DFT results

Crystal	Space group	Method	Result
Pb(IO3)2	P21/c	r²SCAN	average net Bader charge per Pb atom 1.56 e; average net Bader charge per I atom 2.67 e; average net Bader charge per O atom -1.15 e
Ac1 B2 La1 O6	C2/c	r²SCAN	average net Bader charge per La atom 2.26 e; average net Bader charge per Ac atom 2.39 e; average net Bader charge per B atom 2.40 e; average net Bader charge per O atom -1.57 e
scandium zinc germanide (Sc2Zn16Ge)	R3m	r²SCAN	average net Bader charge per Sc atom 1.52 e; average net Bader charge per Zn atom -0.15 e; average net Bader charge per Ge atom -0.58 e
lanthanum platinum silicide (LaPtSi3)	I4mm	r²SCAN	average net Bader charge per La atom 1.59 e; average net Bader charge per Pt atom -1.90 e; average net Bader charge per Si atom 0.11 e
cerium ruthenium silicide (CeRu2Si2)	I4/mmm	r²SCAN	average net Bader charge per Ce atom 1.59 e; average net Bader charge per Ru atom -1.02 e; average net Bader charge per Si atom 0.22 e
intermetallic Ni9Ga2Al	P4/mmm	r²SCAN	average net Bader charge per Ni atom -0.33 e; average net Bader charge per Ga atom 0.46 e; average net Bader charge per Al atom 2.05 e
zirconium nickel germanide (Zr4NiGe)	P4/mcc	r²SCAN	average net Bader charge per Zr atom 0.79 e; average net Bader charge per Ni atom -1.63 e; average net Bader charge per Ge atom -1.55 e
Cs(NH3)NH2	Pnma	r²SCAN	average net Bader charge per Cs atom 0.85 e; average net Bader charge per N atom -1.28 e; average net Bader charge per H atom 0.34 e
cesium lithium neptunium bromide (Cs3Li2NpBr9)	P-3m1	r²SCAN+U	average net Bader charge per Cs atom 0.87 e; average net Bader charge per Li atom 0.91 e; average net Bader charge per Np atom 2.16 e; average net Bader charge per Br atom -0.73 e
zirconium platinum copper silicide (Zr2Pt3CuSi4)	P-4m2	r²SCAN	average net Bader charge per Zr atom 1.74 e; average net Bader charge per Pt atom -2.18 e; average net Bader charge per Cu atom -0.11 e; average net Bader charge per Si atom 0.79 e
PrNb3O9	P21/c	r²SCAN	average net Bader charge per Pr atom 2.30 e; average net Bader charge per Nb atom 2.88 e; average net Bader charge per O atom -1.22 e
C12H20N2OSi	P21	r²SCAN+rVV10	average net Bader charge per N atom -0.38 e; average net Bader charge per H atom 0.02 e; average net Bader charge per Si atom 3.04 e; average net Bader charge per C atom -0.11 e; average net Bader charge per O atom -1.43 e
Li4RhSnO6	C2	r²SCAN	average net Bader charge per Li atom 0.91 e; average net Bader charge per Rh atom 1.55 e; average net Bader charge per Sn atom 2.50 e; average net Bader charge per O atom -1.28 e
calcium lanthanum silicide (CaLaSi)	Pnma	r²SCAN	average net Bader charge per Ca atom 1.25 e; average net Bader charge per La atom 1.11 e; average net Bader charge per Si atom -2.36 e
intermetallic MgIn6Bi	C2/m	r²SCAN	average net Bader charge per Mg atom 1.44 e; average net Bader charge per In atom -0.16 e; average net Bader charge per Bi atom -0.49 e
strontium rhodium antimonide (SrRh2Sb2)	I4/mmm	r²SCAN	average net Bader charge per Sr atom 1.43 e; average net Bader charge per Rh atom -0.62 e; average net Bader charge per Sb atom -0.10 e